{"formula": "monoclinic La4 N2 Se3", "sg": "C2/c", "case": "nitrogen interstitial, growth conditions giving the lowest defect formation energy", "xc": "r²SCAN+rVV10 with HSE06 band edges", "remark": "further charges may be stable", "formation energy with Fermi level at valence band top (charge +3) [eV]": -0.37, "formation energy with Fermi level at valence band top (charge +2) [eV]": 0.56, "formation energy with Fermi level at valence band top (charge +1) [eV]": 1.26, "formation energy with Fermi level at valence band top (charge 0) [eV]": 2.58, "formation energy with Fermi level at valence band top (charge -1) [eV]": 3.98, "formation energy with Fermi level at valence band top (charge -2) [eV]": 6.43}
{"formula": "Ba3Sc(CO3)F7", "sg": "Cmcm", "case": "holes", "xc": "HSE06 + SOC", "remark": "The holes are so heavy that they may hop rather than move in bands, which the calculation assumes", "Seebeck coefficient at 900 K (doping 1e+18 per cm³) [μV/K]": 846, "Seebeck coefficient at 900 K (doping 1e+19 per cm³) [μV/K]": 648, "Seebeck coefficient at 900 K (doping 1e+20 per cm³) [μV/K]": 450, "Seebeck coefficient at 900 K (doping 1e+21 per cm³) [μV/K]": 255}